First-principles data

Calculations on MgHfN2 in No. 62 (600 K) with r2SCAN yield a frequency below which heat is carried (50%) of 61 cm-1 and a frequency below which heat is carried (90%) of 141 cm-1. With r²SCAN+rVV10, we obtain for Mg2Ga2Se4S in No. 164 (600 K) a frequency below which heat is carried (50%) of 54 cm-1 and a frequency below which heat is carried (90%) of 108 cm-1. Calculations on Sr5Ga6O14 in P21/c (at 600 K) with r2SCAN yield a frequency below which heat is carried (50%) of 46 cm-1 and a frequency below which heat is carried (90%) of 321 cm-1. Calculations on Zn3Al2S6 in R3 (at 300 K) with r2SCAN yield a frequency below which heat is carried (50%) of 41 cm-1 and a frequency below which heat is carried (90%) of 84 cm-1. With r2SCAN, we obtain for AlCrSe3 in No. 62 (300 K) a frequency below which heat is carried (50%) of 45 cm-1 and a frequency below which heat is carried (90%) of 95 cm-1. Calculations on GdSI in Pmmn (at 600 K) with r²SCAN+rVV10 yield a frequency below which heat is carried (50%) of 59 cm-1 and a frequency below which heat is carried (90%) of 259 cm-1. Calculations on Y4C3 in No. 220 (300 K) with r2SCAN yield a frequency below which heat is carried (50%) of 92 cm-1 and a frequency below which heat is carried (90%) of 211 cm-1. With r2SCAN, we obtain for Al4TiO8 in No. 12 (300 K) a frequency below which heat is carried (50%) of 126 cm-1 and a frequency below which heat is carried (90%) of 331 cm-1.